Calculated properties

Ba3Y4O9 in R3, no. 146, +2% equibiaxial strain in (10-10), other strain components zero; DFT (PBEsol); electron band mass: 0.50 m₀